Q: What does r²SCAN with independent particles and HSE06's gap, at 1064 nm give for TaKRb2OS3 (space group Cm) (gap: HSE06, wavelength: 1064, thickness: 500)?
A: The refractive index at 1064 nm is 1.99 and the birefringence at 1064 nm is 0.130.